Calculated properties

a-SiC$_{2.333}$ (ρ = 2.826 g/cm³) by r2SCAN+rVV10 (remark: a learned potential made the glass) -> modulus of elasticity in tension 320.814 GPa, mean bond distance 1.773 angstrom, formation energy relative to the pure elements 0.495 eV/atom, pressure (−Tr(σ)/3) -1.762 GPa